formula & space group & case & measured & theory & remark & workfunction [eV] \\
\hline
MoAl$_{12}$(211) & Im-3 & top layer half a layer of Al, then Al & - & DFT-r2SCAN & - & 4.24 \\
C15 ZrCo$_{2}$(110) & Fd-3m & top layer Co, then ZrCo & - & DFT-r2SCAN & - & 4.29 \\
Sc$_{2}$AgS(010) & Cmcm & - & - & DFT-r2SCAN & - & 3.07 \\
cobalt(111) & Fm-3m & no spin & Co (fcc, Fm-3m): work function 5 eV & r2SCAN+rVV10 & - & 5.34 \\
Ta$_{2}$Mo$_{3}$(0001) & R-3m & 13.9 Å film & - & HSE12s & - & 3.70 \\
HfCoGa(10-10) & P-62m & top layer Ga, then Co & - & DFT-r2SCAN & - & 4.64 \\
Ti$_{2}$MoAl$_{3}$ & - & thin (100)-oriented layer, about 8 Å thick (on the ordered crystal's own axes) & - & DFT-HSE06 & - & 4.20 \\
Zn$_{4}$P$_{6}$N$_{12}$Te(211) & I-43m & top layer half a layer of N, then 2 P & - & DFT-r2SCAN & - & 6.09 \\
Ru$_{2}$PtAg(11-20) & R3m & 5.4 Å film & - & BEEF-vdW & - & 4.77 \\
Hf2ZrTiN4 & P3m1 & (11-20) surface, 4.6 Å film & - & DFT-r2SCAN & - & 3.78 \\
BaYIn$_{2}$(110) & P4/mmm & 8.3 Å film & - & DFT (LDA) & - & 3.29 \\
CaCoNiSi$_{2}$(101) & I-4m2 & top layer half a layer of Ca, then Ni & - & DFT-r2SCAN & - & 2.76 \\
Zr$_{3}$O(11-23) & R-3c & top layer 3 Zr, then O & - & DFT-r2SCAN & - & 3.79 \\
L12 ZrPt$_{3}$(110) & Pm-3m & top layer half a layer of Pt, then ZrPt & - & DFT-r2SCAN & - & 4.67 \\
delta-AuSn(11-24) & - & - & - & DFT-r2SCAN & - & 4.67 \\
Ag$_{3}$Sn(001) & I4/mmm & top layer half a layer of AgSn, then 2 Ag & - & DFT-r2SCAN & - & 4.29 \\
Ca6Zn2O & P21/c & (001) surface, ending in 2 Ca over O & - & DFT-r2SCAN & - & 2.88 \\
Sr$_{5}$Ca$_{2}$(001) & C2/c & 10.6 Å film & - & DFT-r2SCAN & - & 2.57 \\
Heusler Ni$_{2}$TiGa(111) & Fm-3m & top layer half a layer of Ni, then Ga & - & DFT-r2SCAN & - & 4.27 \\
NbVMn$_{2}$(110) & P4/mmm & 8.3 Å film & - & vdW-DF2 & doubtful & 4.77 \\
RhSiTe(001) & P2$_{1}$/c & top layer Te, then Si & - & DFT-r2SCAN & - & 4.70 \\
Nb$_{3}$Fe$_{20}$B$_{6}$(111) & Fm-3m & - & - & DFT-r2SCAN & - & 4.29 \\
SrCa$_{4}$Au$_{2}$ & - & thin (001)-oriented layer, about 8 Å thick (on the ordered crystal's own axes), with Mg for the outermost Ca & - & AM05 & - & 1.87 \\
Na$_{6}$CdGe$_{2}$(010) & C2/m & 10.4 Å film & - & r2SCAN+SOC & doubtful & 3.15 \\
Mg3HfRh4 & P4/mmm & (100) surface, ending in MgHfRh2 over Mg2Rh2 & - & DFT-r2SCAN & - & 4.32 \\
Mo2VSe6 & Cm & sheet, 2 layers & - & BEEF-vdW & - & 5.60 \\
Ca$_{2}$Ag(110) & Pnma & 7.1 Å film & - & DFT-r2SCAN & - & 2.97 \\
YMg$_{2}$Pt(001) & Cmcm & - & - & DFT-r2SCAN & - & 3.20 \\
K$_{2}$Hg$_{7}$(10-11) & P-3m1 & top layer 2 Hg, then Hg and 2 K & - & DFT-r2SCAN & - & 3.32 \\
MnNi2 & I41/amd & (001) surface, 16.2 Å film & - & DFT-HSE06 & - & 4.41 \\
Rh$_{3}$Co$_{4}$(11-20) & R-3m & 6.5 Å film & - & DFT-r2SCAN & - & 4.39 \\
Ca$_{3}$NiPd(001) & P2$_{1}$/m & no spin & - & DFT-r2SCAN & - & 2.84 \\